Calculated properties

CaFeH3 (Pm-3m) / DFT-LDA / net moment 0.88 μB/formula unit
Y3Au3BiSb3 (R3c) / r2SCAN+rVV10 / total magnetic moment 0.00 μB/formula unit